Simulation summary

At the GGA-PBEsol level, tetragonal Li-Pt-Cu compound LiPtCu₂ (space group P4/mmm, no. 123) shows a volume of the unit cell of 48.88 Å³ and a number of formula units Z of 1. According to HSE, Nb2CuCS2 (space group P3m1) has a unit cell volume (6 atoms) of 87.50 Å³. At the r²SCAN level, monoclinic aluminum titanium tantalum oxide AlTiTaO₆ (space group P2, no. 3) shows a volume of the unit cell (18 atoms) of 182.2 Å³. At the r²SCAN level, Ca3La2 (space group R-3m) shows a unit cell volume (hexagonal axes) of 625.9 Å³ and a number of formula units Z of 3. According to HSE, tetragonal barium lead hafnium oxide Ba₂Pb₄HfO₈ (space group I4/mmm, no. 139) has a volume of the conventional unit cell (30 atoms) of 564.9 Å³. At the r²SCAN level, cubic Ru-Co-Al compound RuCoAl₂ (space group Fm-3m, no. 225) shows a volume of the unit cell (Z = 4) of 197.2 Å³ and a volume per atom of 12.33 Å³. At the GGA-PBEsol level, sperrylite (platinum diarsenide) shows a cell volume V of 213.8 Å³, a number of atoms in the cell of 12 and a volume per atom of 17.82 Å³. At the r2SCAN+SOC level, trigonal Mo₂C (dimolybdenum carbide) (space group P-3m1, no. 164) shows a unit cell volume of 37.46 Å³, a number of formula units Z of 1 and a volume per atom of 12.49 Å³. According to r²SCAN, tetragonal V₂Ba₄O₈Te (space group I-42d, no. 122) has a volume of the conventional unit cell (Z = 4) of 1332 Å³. At the r²SCAN level, tetragonal AlGa₂BSb₄ (space group P-42m, no. 111) shows a volume of the conventional unit cell (Z = 1) of 208.6 Å³. According to r²SCAN, cubic Ti-Pd-Pb compound Ti₆PdPb (space group Pm-3, no. 200) has a unit cell volume of 137.3 Å³ and a number of formula units Z of 1. According to GGA-PBE, trigonal cadmium nickel oxide CdNiO₂ (space group P3m1, no. 156) has a volume of the conventional unit cell (Z = 1) of 56.58 Å³. At the PBE+U level, orthorhombic erbium europium rhodium germanide ErEu₂Rh₂Ge₂ (space group Pbcm, no. 57) shows a unit cell volume (28 atoms) of 630.0 Å³. At the r²SCAN level, barium monoferrite (Fe₂BaS₄) shows a unit cell volume of 321.6 Å³ and a number of atoms in the cell of 14. According to r²SCAN, CrB-type NiPr has a cell volume (8 atoms) of 177.3 Å³ and a volume per atom of 22.16 Å³. At the r²SCAN level, cubic Ga-Cu compound GaCu₃ (space group Pm-3m, no. 221) shows a volume of the conventional unit cell (4 atoms) of 48.56 Å³. According to GGA-PBEsol, trigonal Al₂PSb (space group P3m1, no. 156) has a cell volume of 294.6 Å³ and a number of atoms in the cell of 12. At the r²SCAN level, Ni26Pt5AuGe29Si2B (space group Pm) shows a unit cell volume (64 atoms) of 878.7 Å³. At the AM05 level, NiPt (space group R-3m) shows a unit cell volume (hexagonal axes) of 77.55 Å³ and a number of atoms in the cell of 6. According to HSE, MgLa2FeSe6 (space group R-3) (remark: doubtful) has a unit cell volume (hexagonal axes, 30 atoms) of 700.2 Å³. At the r²SCAN level, tetragonal silver zinc gallium oxide AgZn₂GaO₄ (space group I-42m, no. 121) shows a unit cell volume of 201.2 Å³ and a number of formula units Z of 2. According to r²SCAN, Pt4Ag (space group Immm) has a volume of the unit cell of 156.0 Å³ and a number of atoms in the cell of 10. According to GFN1-xTB (tight binding), tetragonal B₂NP (space group P-4m2, no. 115) has a unit cell volume (4 atoms) of 35.47 Å³ and a volume per atom of 8.867 Å³. At the PET-OMat-S+D3(BJ) (machine-learned potential) level, 3R-copper gallium oxide shows a unit cell volume (hexagonal axes) of 133.3 Å³ and a number of formula units Z of 3.